Computed values

Bi2Ni2S5 (Cmc21) was studied in r²SCAN+rVV10, where its density equals 6.50 g/cm³, its energy above competing phases equals 68 meV/atom and its cohesive energy equals 3.78 eV/atom.
V on Ca's site in Sr3CaO4 (Cmmm) was studied in hybrid DFT (HSE06), where its transition level above valence band (+3/+2) equals 1.25 eV, its transition level below conduction band (+3/+2) equals 3.57 eV, its transition level above valence band (+2/+1) equals 2.25 eV, its transition level below conduction band (+2/+1) equals 2.56 eV, its transition level above valence band (+1/0) equals 2.91 eV and its transition level below conduction band (+1/0) equals 1.90 eV.
MgCrAu6 (No. 123) was studied in DFT (r2SCAN), where its absorption of a small sphere in water (400 to 700 nm) equals 24 μm²/μm³ and its absorption of a small sphere in water (700 to 1350 nm) equals 3.1 μm²/μm³.
Within DFT (r2SCAN), TiVPt6 (P4/mmm) is found to have a sizes of spin moments (with spin-orbit coupling, V) of 1.73 μB and a net spin moment (with spin-orbit coupling) of 1.60 μB per formula unit.
SrAuF6 (No. 2) (at 300 K) was studied in DFT (r2SCAN), where its median free path (heat carriers) equals 4.5 nm, its median speed (heat carriers) equals 2.0 km/s and its median lifetime (heat carriers) equals 2.3 ps.
the CdSe–Zn0.5625Cd0.4375Se0.8125Te0.1875 heterointerface grown on Zn0.125Cd0.875Se(001) was studied in HSE06 + SOC, where its electron barrier from the first layer into the second equals 0.401 eV, its hole barrier from the first layer into the second equals -0.261 eV, its calculated first layer's gap equals 1.37 eV and its calculated second layer's gap equals 1.52 eV.
RbTl2F8 (No. 12) was studied in DFT (r2SCAN), where its field gradient Vzz (Rb) equals 2.05 ×10²¹ V/m², its field gradient's asymmetry (Rb) equals 0.34, its quadrupole coupling size (Rb) equals 6.62 MHz, its highest NQR line (Rb) equals 3.37 MHz, its field gradient Vzz (Tl) equals -17.5 ×10²¹ V/m² and its field gradient's asymmetry (Tl) equals 0.76.
U2Tc3Si5 (P4/mnc) was studied in DFT (r2SCAN) (remark: the magnetic order is undecided), where its largest atomic moment equals 2.05 μB, its magnetisation equals 0.00 T, its size of the spin polarisation at Fermi level equals 0.00 % and its lead of parallel spins over the best other order equals -4 meV per magnetic atom.
Mn5HgSe3Te3 (No. 156) was studied in hybrid DFT (HSE06), where its largest spin moment on one atom equals 4.555 μB.
lanthanum tantalate (No. 88) was studied in DFT (r2SCAN), where its density equals 7.51 g/cm³, its energy above competing phases equals 13 meV/atom and its cohesive energy equals 7.38 eV/atom.
Within DFT (r2SCAN), ordered Mg0.2Zn0.8Se (No. 160) is found to have a mean electron mass of 0.14 electron masses.
CsAcO2 (P63/mmc) was studied in DFT (r2SCAN), where its electron mass (in the ab plane) equals 0.54 m_e and its electron mass (along c) equals 0.71 m_e.
C18H18Eu2N2O22 (No. 2) was studied in r²SCAN+rVV10, where its energy above hull equals 115 meV/atom, its cohesive energy equals 5.16 eV/atom and its density equals 2.52 g/cm³.
Within r²SCAN + SOC, La2AuP2O (No. 12) (remark: The undoped crystal's own electrons and holes change the coefficient by 10 μV/K or more up to 10¹⁹ per cm³ at 300 K, up to 10²⁰ at 600 K and up to 10²⁰ at 900 K, and the second set's often at heavier doping and lower temperature too. Those values, of which some even have their sign reversed, hang on the gap, and on giving electrons and holes the same relaxation time. r2SCAN usually makes a gap too narrow. HSE06 gives these bands a gap of 0.18 eV) is found to have a undoped Seebeck coefficient with scattering by density of states (300 K) of 12 μV/K, a undoped Seebeck coefficient with scattering by density of states (600 K) of 52 μV/K and a undoped Seebeck coefficient with scattering by density of states (900 K) of 69 μV/K.
the chromium dinitride (0001) surface (No. 194) (N termination above Cr, from the bulk band edges) was studied in DFT (r2SCAN), where its surface ionization energy equals 7.0 eV.
Within DFT (r2SCAN), CaMgAgGa2 (No. 119) is found to have an absorption of a small sphere in water (400 to 700 nm) of 26 μm²/μm³ and an absorption of a small sphere in water (700 to 1350 nm) of 6.4 μm²/μm³.
Within hybrid DFT (HSE06), CaTi3O(PO4)3 (No. 11) is found to have a calculated least direct gap of 2.26 eV.
Within r²SCAN+rVV10 with HSE06 band edges, a c-BN (100)/SrO (100) junction is found to have a valence offset (film less substrate) of 2.99 eV and a conduction offset (film less substrate) of 4.00 eV.
Within r²SCAN+rVV10 with HSE06 band edges, a Te dopant on a Sb site in CsSbPo2 (No. 14) (in the growth that favours it most) is found to have a formation energy with Fermi level at valence band top (charge +1) of 0.38 eV.
Within DFT (r2SCAN), Gd3Co2Ge4 (No. 12) is found to have a nearest neighbours (Co–Ge) of 2.35 Å, a nearest neighbours (Gd–Co) of 2.92 Å and a nearest neighbours (Gd–Ge) of 2.99 Å.
Within r²SCAN+U, Bi3V16O32 (P1) is found to have an energy above hull of 13 meV/atom, a density of 5.57 g/cm³ and a formation energy with spin-orbit coupling of -2.326 eV/atom.
Electrons in the conduction band of DyRh3Si2 (No. 191) was studied in r²SCAN + SOC (remark: The undoped crystal's own electrons and holes change the coefficient by 10 μV/K or more up to 10²¹ per cm³ at 300 K, up to 10²¹ at 600 K and up to 10²¹ at 900 K, and the second set's often at heavier doping and lower temperature too. Those values hang on the overlap, and on giving electrons and holes the same relaxation time), where its Seebeck coefficient at 600 K (doping 1e+18 per cm³) equals -5 μV/K, its Seebeck coefficient at 600 K (doping 1e+19 per cm³) equals -5 μV/K, its Seebeck coefficient at 600 K (doping 1e+20 per cm³) equals -5 μV/K and its Seebeck coefficient at 600 K (doping 1e+21 per cm³) equals -7 μV/K.
Within HSEsol, La4Y2C3Se3 (No. 12) (remark: doubtful) is found to have a mean electron mass of 0.18 electron masses.
Within DFT (r2SCAN), Tl3Lu2CuCd3Zn3Mn2S13 (Cm) is found to have a density of 5.62 g/cm³, an energy above competing phases of 34 meV/atom and a cohesive energy of 3.71 eV/atom.